formula, space group, theory, site moments without 4f moments (V) [μB]
KDyVCl6, "P-31c, No. 163", r2SCAN+U+rVV10, 2.50